[PBEsol] PtAuBi2 (R-3m): unit cell volume (hexagonal axes, 12 atoms) = 286.5 Å³
[r²SCAN] KBaLaI6 (P-31c): unit cell volume (18 atoms) = 921.1 Å³
[r²SCAN] CsSnPO4 (P-1): unit cell volume = 294.3 Å³, number of formula units Z = 2
[rev-vdW-DF2] Ge2Au2Te5 (P-3m1): unit cell volume = 231.5 Å³, number of atoms in the cell = 9
[r²SCAN+rVV10] SbTe3 (Im-3m): unit cell volume (8 atoms) = 250.8 Å³
[LDA] Ba4SeTe3 (Pmmm): unit cell volume = 312.5 Å³, number of atoms in the cell = 8
[r²SCAN] stannite Cu2CdGeS4: unit cell volume = 316.0 Å³, number of formula units Z = 2
[r²SCAN] ScCoPdAl (F-43m): unit cell volume = 238.2 Å³, number of formula units Z = 4
[r²SCAN+rVV10] GdOBr (P4/nmm): unit cell volume = 122.1 Å³, number of formula units Z = 2
[r²SCAN] Bi3Sb5P6Se2 (Cm) (remark: doubtful: it relaxed to a cell whose proportions differ from the given one's by over 8%): unit cell volume (32 atoms) = 827.3 Å³
[r²SCAN] TiAl2B6 (R-3m): unit cell volume (hexagonal axes, Z = 3) = 229.0 Å³
[MACE-MPA-0 (machine-learned potential)] LiGeBiSe3 (P3m1): unit cell volume (6 atoms) = 145.9 Å³
[MACE-MPA-0 (machine-learned potential)] hexagonal-diamond Ge: unit cell volume (4 atoms) = 94.29 Å³
[SevenNet-l3i5 (machine-learned potential)] Ta6VCr2Co3 (Immm): unit cell volume (24 atoms) = 351.2 Å³
[rev-vdW-DF2] HfPtGe (P-62m): unit cell volume (Z = 3) = 154.3 Å³
[r²SCAN] LaNi2Si2 (I4/mmm) (remark: doubtful): unit cell volume = 162.7 Å³, number of formula units Z = 2, volume per atom = 16.27 Å³
[LDA] Mn2NiPd (P4/nmm) (remark: not the ground state; doubtful: it relaxed to a cell whose proportions differ from the given one's by over 8%): unit cell volume = 89.27 Å³, number of formula units Z = 2
[r²SCAN] Cr3GaO (Pm-3m): unit cell volume (Z = 1) = 55.42 Å³, volume per atom = 11.08 Å³
[PET-OMat-S (machine-learned potential)] Ca2MnFe3C4 (C2): unit cell volume = 226.4 Å³, number of atoms in the cell = 20, volume per atom = 11.32 Å³
[r²SCAN] Sn5Si7 (P3m1): unit cell volume (12 atoms) = 311.2 Å³
[r²SCAN] Y4Pd12Ga (Im-3m): unit cell volume = 590.9 Å³, number of formula units Z = 2
[HSE06] Li3YAs2 (P-3m1): unit cell volume (Z = 1) = 104.0 Å³
[PBEsol+U] SrPdO3 (P63mc): unit cell volume = 136.3 Å³, number of formula units Z = 2
[PBEsol] Cd2SnZn2Te5 (Cc): unit cell volume (40 atoms) = 1284 Å³
[r²SCAN] NbAuAl (P-6m2): unit cell volume (3 atoms) = 50.59 Å³
[PET-OMat-S (machine-learned potential)] BaAuGaSn2 (I4mm): unit cell volume = 271.3 Å³, number of atoms in the cell = 10
[r²SCAN] Be3Al6GeSi2N12 (Pc): unit cell volume (48 atoms) = 456.5 Å³, volume per atom = 9.510 Å³
[r²SCAN+rVV10] K4Cu8Te11 (C2/m): unit cell volume (92 atoms) = 2451 Å³
[PET-MAD-S 1.6 (machine-learned potential)] ZrTi3Si8 (Amm2): unit cell volume = 355.0 Å³, number of atoms in the cell = 24
[rev-vdW-DF2] GeGa2Te4 (R3m): unit cell volume (hexagonal axes) = 569.2 Å³, number of atoms in the cell = 21, volume per atom = 27.10 Å³
[MACE-MPA-0+D3(BJ) (machine-learned potential)] Ba2SnPbO6 (Fm-3m): unit cell volume (40 atoms) = 609.0 Å³
[PET-OMat-S (machine-learned potential)] SrCoAl6 (P4/mmm): unit cell volume = 153.4 Å³, number of formula units Z = 1, volume per atom = 19.17 Å³